{"formula": "CaLaTeSe", "sg": "R3m", "xc": "DFT (PBEsol)", "lowest optical phonon at the zone centre (negative if imaginary) [cm⁻¹]": 114.9, "resistivity from phonons at 300 K (in the basal plane) [μΩ cm]": 37.05, "resistivity from phonons at 300 K (along c) [μΩ cm]": 44.69, "electron-phonon coupling constant λ": 0.351, "electrons' mean free path at 300 K [nm]": 5.811}
{"formula": "orthorhombic HfGe₂ (021) on orthorhombic SiS₂ (110)", "xc": "r²SCAN+rVV10", "remark": "this method failed a lab check: work of separation", "work of separation [J/m²]": 0.19}
{"formula": "RbNaNbCl6", "sg": "P-31c", "xc": "r²SCAN+rVV10", "hole mass (in the ab plane) [m_e]": 6.8, "hole mass (along c) [m_e]": 15}
{"formula": "Ti₃Pt₄In", "sg": "Pmma", "xc": "r2SCAN meta-GGA", "electrons per atom (filled shells, In 5p)": 2.5, "band centre from the Fermi level (filled shells, In 5p) [eV]": -4.19}
{"formula": "Ba", "sg": "Im-3m", "xc": "r2SCAN meta-GGA", "density [g/cm³]": 3.51, "lab value": "density = 3594 kg/m³, or 3.594 g/cm³ (bcc)"}
{"formula": "ordered SnSe₁.₅S₀.₅", "sg": "Pmn2₁", "xc": "r²SCAN+rVV10", "elastic constant (C44) [GPa]": 9.9, "elastic constant (C55) [GPa]": 9.7, "elastic constant (C66) [GPa]": 42.2}
{"formula": "Al₂SSe₂", "sg": "I4₁md", "case": "under 4 GPa", "xc": "PBEsol+SOC", "theoretical smallest direct gap [eV]": 2.152}
{"formula": "ordered Mg₀.₂Zn₀.₈S₀.₈Te₀.₂", "sg": "I4̄m2", "xc": "MACE-MPA-0 (machine-learned potential)", "volume [Å³/atom]": 22}
{"formula": "ZnAlCrO4", "sg": "Imma", "xc": "HSE06 hybrid DFT", "sizes of the largest moments within atomic spheres (Cr) [μB]": 2.46}
{"formula": "NaNdO₂", "sg": "I4₁/amd", "xc": "r2SCAN meta-GGA", "remark": "4f levels left out", "energy above hull [meV/atom]": 0.0, "density [g/cm³]": 5.36}
{"formula": "TlCrOsO₆", "sg": "P312", "xc": "r2SCAN meta-GGA", "field gradient Vzz (O) [×10²¹ V/m²]": 5.98, "field gradient's asymmetry (O)": 0.99, "quadrupole coupling size (O) [MHz]": 3.70, "highest NQR line (O) [MHz]": 0.980}
{"formula": "Ta12O11", "sg": "P4/mmm", "xc": "r2SCAN meta-GGA", "density [g/cm³]": 13.20, "energy above competing phases [meV/atom]": 82, "cohesive energy [eV/atom]": 7.52, "states at Fermi level [per eV per atom]": 0.29}
{"formula": "In₅P₃S₃", "sg": "Cm", "xc": "r²SCAN+rVV10", "shear modulus [GPa]": 22, "Young's modulus [GPa]": 57}
{"formula": "Bi2Nb3Se6", "sg": "P63/mcm", "xc": "r²SCAN+rVV10", "permittivity at 633 nm (ε1)": 9.0, "permittivity at 633 nm (ε2)": 11}
{"formula": "β-Ga₂O₃", "case": "V_Ga-Sn_Ga", "xc": "r2SCAN meta-GGA", "remark": "Sn_Ga–v_Ga can rearrange into a lower defect; v_Ga can rearrange into a lower defect", "binding energy (positive if they attract) (Sn_Ga(+1) + v_Ga(-1) → Sn_Ga–v_Ga(0)) [eV]": 0.82, "binding energy (positive if they attract) (Sn_Ga(+1) + v_Ga(-3) → Sn_Ga–v_Ga(-2)) [eV]": 1.52}
{"formula": "PrOs2B2", "sg": "Fddd", "xc": "r2SCAN meta-GGA", "elastic constant (C44) [GPa]": 45.8, "elastic constant (C55) [GPa]": 67.3, "elastic constant (C66) [GPa]": 91.8}
{"formula": "MgScZr", "sg": "P4/nmm", "xc": "r²SCAN-L", "density of states within about 0.2 eV of the Fermi level [states/eV per atom]": 0.902}
{"formula": "Ga₂SnF₈", "sg": "P3̄m1", "xc": "r2SCAN meta-GGA", "mean electron effective mass [m_e]": 1.00}
{"formula": "Ca₂CoF₇", "sg": "Pnma", "xc": "r²SCAN+U", "formation energy [eV/atom]": -3.4}
{"formula": "La₃CAs", "sg": "Pm3̄m", "xc": "DFT-LDA", "volume [Å³/atom]": 25}
{"formula": "LaBiPdS₅", "sg": "P2₁", "xc": "r²SCAN+rVV10", "theoretical band gap [eV]": 0.9}
{"formula": "antiperovskite Yb3SnO", "sg": "Pm-3m", "case": "(110) surface, ending in half a plane of Yb over YbSnO", "xc": "r2SCAN meta-GGA", "tensile surface stress averaged over directions [N/m]": 0.3}
{"formula": "Au₂Cu₃", "sg": "I4/mmm", "xc": "PET-MAD-S 1.6 (machine-learned potential)", "lowest optical phonon at the zone centre (negative if imaginary) [cm⁻¹]": 82.76}
{"formula": "Mo2WSe6", "sg": "Cm", "case": "at 1 GPa", "xc": "M06-SX", "theoretical band gap [eV]": 1.6}